DFT results

We ran r²SCAN with HSE06 band edges on interstitial phosphorus (Pᵢ) in GaAlP₂ (P4̄m2, no. 115) (remark: further charges may be stable) and found that its E_ZPL (hole capture, initial charge -1) is 1.32 eV, its lattice relaxation energy for hole capture by the -1 charge state is 0.20 eV, its avg. phonon energy (h⁺ capture at q = -1) is 41 meV, its lower bound on the electron–phonon coupling strength (Huang–Rhys S) for hole capture at defect charge -1 is 5.0, its classical NMP hole-capture barrier (initial charge state -1) is 1.52 eV and its Eem (radiative h⁺ capture, initial charge -1) is 1.12 eV. We ran r²SCAN+rVV10 with HSE06 band edges on W on V's site in AgVO3·H2O (Pnma) (remark: further charges may be stable) and found that its E_ZPL (hole capture, initial charge 0) is 2.32 eV, its lattice relaxation energy for hole capture by the 0 charge state is 0.49 eV, its avg. phonon energy (h⁺ capture at q = 0) is 115 meV, its Eem (radiative h⁺ capture, initial charge 0) is 1.83 eV and its emission linewidth at room temperature for hole capture by the 0 charge state is 0.57 eV. We ran r²SCAN+rVV10 with HSE06 band edges on iron on the germanium site (Fe_{Ge}) in LaInGeS₄ (P2₁, no. 4) and found that its E_ZPL (hole capture, initial charge -2) is 1.55 eV, its lattice relaxation energy for hole capture by the -2 charge state is 0.43 eV, its avg. phonon energy (h⁺ capture at q = -2) is 26 meV, its lower bound on the electron–phonon coupling strength (Huang–Rhys S) for hole capture at defect charge -2 is 16.8, its classical NMP hole-capture barrier (initial charge state -2) is 0.73 eV and its Eem (radiative h⁺ capture, initial charge -2) is 1.12 eV. When a fluorine-site vacancy (V_{F}) in RbSbBrF₃ (P1̄, no. 2) (site multiplicity 2, Wyckoff letter i, coordinates 0.22, 0.26, 0.7) is calculated with r²SCAN with HSE06 band edges, the E_ZPL (hole capture, initial charge 0) is 2.63 eV, the lattice relaxation energy for hole capture by the 0 charge state is 1.93 eV, the avg. phonon energy (h⁺ capture at q = 0) is 16 meV, the lower bound on the electron–phonon coupling strength (Huang–Rhys S) for hole capture at defect charge 0 is 122.9 and the classical NMP hole-capture barrier (initial charge state 0) is 0.06 eV. When an oxygen-site vacancy (v_{O}) in NaVO₂F₂ (P2₁, no. 4) (Wyckoff site 2a, x = 0.22, y = 0.04, z = 0.56) is calculated with r²SCAN with HSE06 band edges (remark: further charges may be stable), the E_ZPL (hole capture, initial charge +1) is 2.44 eV, the lattice relaxation energy for hole capture by the +1 charge state is 0.80 eV, the avg. phonon energy (h⁺ capture at q = +1) is 88 meV, the lower bound on the electron–phonon coupling strength (Huang–Rhys S) for hole capture at defect charge +1 is 9.1, the classical NMP hole-capture barrier (initial charge state +1) is 0.85 eV and the Eem (radiative h⁺ capture, initial charge +1) is 1.65 eV. We ran r²SCAN with HSE06 band edges on fluorine on the oxygen site (F_{O}) in silver cobalt oxide (P6₃/mmc, no. 194) (4e (0, 0, 0.09)) (remark: further charges may be stable) and found that its E_ZPL (hole capture, initial charge 0) is 2.03 eV, its lattice relaxation energy for hole capture by the 0 charge state is 0.07 eV, its Eem (radiative h⁺ capture, initial charge 0) is 1.95 eV and its emission linewidth at room temperature for hole capture by the 0 charge state is 0.15 eV. We ran r²SCAN with HSE06 band edges on Al on Ge's site in Mg6GeO8 (Fm-3m) (remark: further charges may be stable) and found that its ZPL (e⁻ capture at q = 0) is 4.34 eV, its relaxation energy for electron capture in charge state 0 is 1.52 eV, its mean phonon energy ħω for electron capture at q = 0 is 63 meV, its lower bound on the Huang–Rhys factor S for electron capture in charge state 0 is 23.9, its classical nonradiative multiphonon (NMP) barrier for electron capture in charge state 0 is 1.32 eV and its peak photon energy emitted if electron capture by the 0 charge state is radiative is 2.83 eV. We ran r²SCAN with HSE06 band edges on vanadium on the germanium site in Pb₃GeO₅ (P2₁, no. 4) (remark: further charges may be stable) and found that its E_ZPL (hole capture, initial charge 0) is 2.39 eV, its lattice relaxation energy for hole capture by the 0 charge state is 0.82 eV, its avg. phonon energy (h⁺ capture at q = 0) is 74 meV, its classical NMP hole-capture barrier (initial charge state 0) is 0.75 eV, its Eem (radiative h⁺ capture, initial charge 0) is 1.57 eV and its emission linewidth at room temperature for hole capture by the 0 charge state is 0.61 eV. When Be on B's site in Cd2B2O5 (P-1) (site 2i at 0.32 0.87 0.18) is calculated with r²SCAN with HSE06 band edges, the ZPL (e⁻ capture at q = 0) is 2.87 eV, the relaxation energy for electron capture in charge state 0 is 1.10 eV, the mean phonon energy ħω for electron capture at q = 0 is 67 meV, the lower bound on the Huang–Rhys factor S for electron capture in charge state 0 is 16.5, the classical nonradiative multiphonon (NMP) barrier for electron capture in charge state 0 is 0.71 eV and the peak photon energy emitted if electron capture by the 0 charge state is radiative is 1.77 eV. We ran r²SCAN with HSE06 band edges on antimony on the germanium site (Sb_{Ge}) in gamma-calcium orthogermanate and found that its E_ZPL (hole capture, initial charge 0) is 3.41 eV, its lattice relaxation energy for hole capture by the 0 charge state is 1.67 eV, its avg. phonon energy (h⁺ capture at q = 0) is 54 meV, its lower bound on the electron–phonon coupling strength (Huang–Rhys S) for hole capture at defect charge 0 is 30.8 and its Eem (radiative h⁺ capture, initial charge 0) is 1.73 eV. When a tin-site vacancy (V_{Sn}) in Ba₃Sn₂P₄ (P2₁/c, no. 14) (4e (0.35, 0.62, 0.41)) is calculated with r²SCAN+rVV10 with HSE06 band edges (remark: further charges may be stable), the E_ZPL (hole capture, initial charge 0) is 0.79 eV, the lattice relaxation energy for hole capture by the 0 charge state is 0.32 eV, the avg. phonon energy (h⁺ capture at q = 0) is 24 meV, the lower bound on the electron–phonon coupling strength (Huang–Rhys S) for hole capture at defect charge 0 is 13.5, the classical NMP hole-capture barrier (initial charge state 0) is 0.17 eV and the Eem (radiative h⁺ capture, initial charge 0) is 0.46 eV. When a cesium-site vacancy (V_{Cs}) in cesium nitrite (P3₁21, no. 152) is calculated with r²SCAN with HSE06 band edges (remark: further charges may be stable), the ZPL (e⁻ capture at q = 0) is 2.35 eV, the relaxation energy for electron capture in charge state 0 is 1.56 eV, the mean phonon energy ħω for electron capture at q = 0 is 116 meV and the classical nonradiative multiphonon (NMP) barrier for electron capture in charge state 0 is 0.10 eV.